Simulation summary

formula  symmetry  case  functional  remark  result
tetragonal Ag4Sc5Si  No. 123  -  PET-OMat-S (machine-learned potential)  without LO-TO splitting  highest zone-center phonon frequency 267 cm-1
tetragonal FeMnPt6  No. 123  -  r²SCAN  -  wavelength (dip in reflectance) 440 nm; reflectance (dip in reflectance) 59 %
rhombohedral B2O6SnZn  No. 148  -  DD-r2SCANH with spin-orbit coupling  -  calculated band gap 6.8 eV
RaSr2(PO4)2  R-3m  -  r²SCAN  -  hole mass (in the ab plane) 3.5 m_e; hole mass (along c) 12 m_e
monoclinic ordered Sr1.5Ca0.5N  No. 12  -  HSE  -  calculated band gap 0.0 eV
trigonal LaPt2ScZn2  No. 164  -  r²SCAN  -  nearest neighbours (Pt–Zn) 2.55 Å; nearest neighbours (Sc–Zn) 2.89 Å; nearest neighbours (La–Pt) 3.27 Å
LaCo2B2  I4/mmm  -  r²SCAN  -  mean phonon frequency (La) 104 cm-1; mean phonon frequency (Co) 262 cm-1; mean phonon frequency (B) 525 cm-1
monoclinic Gd3O24Y13(110) surface  No. 5  O termination above YO, from the bulk band edges  HSE  -  surface ionization energy 5.9 eV